* CoMg₆CuO₈ (space group P4/mmm): r2SCAN+U site moments (Cu) -0.60 μB, site moments (Co) 2.57 μB
* SnIn₂Au₃ (space group P2₁/m): DFT-r2SCAN electrons per atom (filled shells, Au 5d) 9.6, band centre from the Fermi level (filled shells, Au 5d) -4.89 eV, electrons per atom (filled shells, In 5s) 1.4, band centre from the Fermi level (filled shells, In 5s) -5.30 eV, electrons per atom (filled shells, In 5p) 2.0, band centre from the Fermi level (filled shells, In 5p) -3.57 eV